Calculated properties

At the SevenNet-0 (machine-learned potential) level, CaIn2O4 in I4/mmm shows a cell volume (Z = 2) of 189.1 Å³.